Calculated properties

RuCoNi in P3m1; PET-OMat-S (machine-learned potential); volume of the conventional unit cell (3 atoms) 36.08 Å³
RbHg₄P₂Bi in R3̄m, No. 166; DFT (PBEsol); volume of the conventional unit cell (hexagonal axes, 24 atoms) 670.9 Å³; volume per atom 27.96 Å³
Na2LiTaS4 in P-42m; PET-OMat-S+D3(BJ) (machine-learned potential); volume of the conventional unit cell 272.0 Å³; number of formula units Z 1
Ga₂AlP₃ in I4̄m2, No. 119; GFN1-xTB (tight binding); volume of the conventional unit cell (12 atoms) 265.4 Å³
Ta₈In in I4/mmm, No. 139; PET-OMat-S (machine-learned potential); volume of the conventional unit cell (Z = 2) 336.6 Å³; volume per atom 18.70 Å³
Ru₃CoAl₄ in Fmmm, No. 69; r2SCAN meta-GGA; volume of the conventional unit cell (32 atoms) 410.1 Å³
Ti₅Al₃ in I4/mcm, No. 140; GAM; volume of the conventional unit cell 528.0 Å³; number of formula units Z 4; volume per atom 16.50 Å³
α-quartz GeO2 in P3121; PET-OMat-S (machine-learned potential); volume of the conventional unit cell 129.5 Å³; number of formula units Z 3
LiMgLa₂Ru₂Si₄ in C222, No. 21; r2SCAN meta-GGA; volume of the conventional unit cell (20 atoms) 368.6 Å³
AuInTe₂ in I4̄2m, No. 121; r2SCAN+rVV10; volume of the conventional unit cell 533.8 Å³; number of formula units Z 4
Sr2FeF6 in Cmce; DFT (PBE); volume of the conventional unit cell 572.4 Å³; number of formula units Z 4; volume per atom 15.90 Å³
LaCo in R3̄m, No. 166; r2SCAN meta-GGA; volume of the conventional unit cell (hexagonal axes) 309.0 Å³; number of formula units Z 6
CsRbPb₂F₆ in Pmc2₁, No. 26; r2SCAN meta-GGA; volume of the conventional unit cell (20 atoms) 427.2 Å³; volume per atom 21.36 Å³
C14H12N2Se4 in P-1; r2SCAN+D3(BJ); volume of the conventional unit cell (Z = 1) 347.9 Å³; volume per atom 10.87 Å³
Cd₄Te₃Se in P4̄3m, No. 215; DFT (PBEsol); volume of the conventional unit cell 258.6 Å³; number of formula units Z 1
YMgNiPd in F4̄3m, No. 216; r2SCAN meta-GGA; volume of the conventional unit cell 286.2 Å³; number of formula units Z 4
rubidium hydrogen sulfide in P2₁/m, No. 11; DFT (PBEsol); volume of the conventional unit cell 152.9 Å³; number of atoms in the cell 6
BaCuCoO₃ in C2/c, No. 15; r2SCAN meta-GGA; volume of the conventional unit cell (24 atoms) 355.9 Å³
HfZr₃S₈ in I4̄2m, No. 121; SevenNet-0 (machine-learned potential); volume of the conventional unit cell 496.9 Å³; number of formula units Z 2
AgCuN₂ in C2/m, No. 12; r2SCAN meta-GGA; volume of the conventional unit cell (8 atoms) 90.83 Å³; volume per atom 11.35 Å³
Pb₄GeSn₃ in P2, No. 3; PET-OMat-S (machine-learned potential); volume of the conventional unit cell 306.3 Å³; number of formula units Z 1
InPbS₃ in P3̄1m, No. 162; BEEF-vdW; volume of the conventional unit cell (10 atoms) 298.2 Å³
Rb₂FCl in Pma2, No. 28; DFT (PBE); volume of the conventional unit cell (Z = 2) 264.4 Å³
MgRh₆Si₄ in P6̄m2, No. 187; r2SCAN meta-GGA; volume of the conventional unit cell (11 atoms) 154.2 Å³
ScAsO₃ in R3c, No. 161; r2SCAN+D4; volume of the conventional unit cell (hexagonal axes, 30 atoms) 369.9 Å³; volume per atom 12.33 Å³
CdPSe2S in C2/m; PET-OMat-S+D3(BJ) (machine-learned potential); volume of the conventional unit cell 474.3 Å³; number of atoms in the cell 20
Th₂C₂Se in C2/c, No. 15; r2SCAN meta-GGA; volume of the conventional unit cell (Z = 4) 402.6 Å³
La₂₃RhAl₇₂ in P6̄m2, No. 187; DFT (PBEsol); volume of the conventional unit cell (Z = 1) 2048 Å³
Co₃Ga in Fm3̄m, No. 225; r2SCAN meta-GGA; volume of the conventional unit cell (Z = 4) 182.7 Å³; volume per atom 11.42 Å³
Li6AsP in Amm2; SevenNet-0 (machine-learned potential); volume of the conventional unit cell 250.6 Å³; number of formula units Z 2; volume per atom 15.67 Å³
CaMg₂Cl₆ in P3̄1m, No. 162; r2SCAN meta-GGA; volume of the conventional unit cell (9 atoms) 212.4 Å³; volume per atom 23.60 Å³
LaB₂ in P6/mmm, No. 191; optB88-vdW; volume of the conventional unit cell 41.35 Å³; number of formula units Z 1